Simulation summary

Ta₃BiO₉ (Pnma); HSE06 hybrid DFT; net moment m per formula unit: 0.00 Bohr magnetons